Calculated properties

We ran r²SCAN on Y₂Pd₄CuGa₃ (space group No. 115) and found that its atomic volume is 18 Å³ per atom.

We ran HSE06 + SOC on holes in Ba₃Mo₂O₉ (space group No. 167) (remark: The holes are so heavy that they may hop rather than move in bands, which the calculation assumes) and found that its maximum power factor divided by relaxation time at 300 K is 6.0 ×10¹⁰ W/(m K² s), its maximum power factor divided by relaxation time at 600 K is 6.4 ×10¹⁰ W/(m K² s) and its maximum power factor divided by relaxation time at 900 K is 6.1 ×10¹⁰ W/(m K² s).